DFT results

crystal & symmetry & functional & result \\
\hline
211 MAX phase Ta$_2$AlC & - & r2SCAN+SOC & unit cell volume 113.9 Å³; number of atoms in the cell 8 \\
SrMgSn2Se4 & P2/m & r2SCAN+rVV10 & unit cell volume 212.8 Å³; number of atoms in the cell 8 \\
AgNiSb$_2$ & #164 & PET-OMat-S (machine-learned potential) & unit cell volume (4 atoms) 83.57 Å³; volume per atom 20.89 Å³ \\
In$_2$LuAlS$_6$ & #146 & r²SCAN & unit cell volume (hexagonal axes) 638.9 Å³; number of formula units Z 3 \\
Ag$_2$Al$_2$TeSe$_3$ & #5 & r²SCAN & unit cell volume (16 atoms) 416.3 Å³ \\
VWN$_2$ & #123 & PBE & unit cell volume 38.69 Å³; number of atoms in the cell 4; volume per atom 9.672 Å³ \\
ZnAl$_3$O$_5$ & #186 & r²SCAN & unit cell volume 193.5 Å³; number of formula units Z 2; volume per atom 10.75 Å³ \\
PbAl & #166 & PBE & unit cell volume (hexagonal axes, 6 atoms) 153.9 Å³ \\
MgSc6S8 & Fm-3m & PBEsol & unit cell volume 1082 Å³; number of atoms in the cell 60; volume per atom 18.04 Å³ \\
ZrMnSi$_2$ & #71 & r²SCAN & unit cell volume 711.4 Å³; number of formula units Z 12 \\
ordered W$_{0.25}$Mo$_{0.75}$S$_2$ & #194 & PBE+D3(BJ) & unit cell volume 415.4 Å³; number of atoms in the cell 24 \\
Mo$_3$AsP$_2$ & #155 & PBEsol & unit cell volume (hexagonal axes, 18 atoms) 264.8 Å³ \\